InSb-IV [No. 63] (-1.2% uniaxial strain along [100]) was studied in GGA-PBEsol, where its longest distance from In to its first shell of neighbours equals 3.502 Å and its mean transverse strain equals 0.154 %.
Within GGA-PBEsol, GaAl2BP4 [No. 156] is found to have a volume of 18.1 Å³ per atom.
Within r2SCAN with HSE06 band edges, Si on Al's site in monoclinic AlNbO4 [C2/m] (in the growth that favours it most) (remark: further charges may be stable) is found to have a formation energy with Fermi level in mid gap of -0.54 eV.
Within MACE-MPA-0 (machine-learned potential), ZrPtPd2 [Cmcm] is found to have a shear modulus (Hill average) of 77.99 GPa, a Young's modulus (Hill average) of 205.6 GPa, a Poisson's ratio (Hill average) of 0.318, a longitudinal speed of sound in a polycrystal of 4.835 km/s, a transverse speed of sound in a polycrystal of 2.496 km/s and an elastic Debye temperature of 326.5 K.